Computed values

PBEsol predicts that Ta4AlSi (I422) has a conventional cell volume of 195.5 Å³, a number of atoms in the cell of 12 and a volume per atom of 16.29 Å³.
PET-OMAD-S (machine-learned potential) predicts that orthorhombic Si2CGe (No. 31) has a unit cell volume (8 atoms) of 117.4 Å³.
PET-OMAD-S (machine-learned potential) predicts that tetragonal TiRh8 (No. 139) has a unit cell volume of 244.6 Å³ and a number of atoms in the cell of 18.
r2SCAN gives rhombohedral FeCo3Ge (No. 166) a unit cell volume (hexagonal axes, 30 atoms) of 341.4 Å³ and a volume per atom of 11.38 Å³.